Computed values

Compound, Symmetry, Method, Absorption of a small sphere in water (400 to 700 nm) [μm²/μm³], Absorption of a small sphere in water (700 to 1350 nm) [μm²/μm³]
MnAgZn, P4/nmm, r²SCAN, 20, 4.5
Hf3CBi, "Cmcm, no. 63", r²SCAN, 16, 6.1
Pd2PtSn4, "R-3m, no. 166", r²SCAN, 13, 5.0
Y6Al2ON, "Fm-3m, no. 225", r²SCAN, 17, 2.9